DFT results

tetragonal Co$_{9}$MoTa$_{2}$ (P4/mmm, #123) by DFT (r2SCAN) -> magnitude of the spin contribution to the tantalum magnetic moment in the presence of SOC 0.25 μB, magnitude of the spin contribution to the molybdenum magnetic moment in the presence of SOC 0.36 μB, total spin magnetic moment with spin-orbit coupling 4.62 μB per formula unit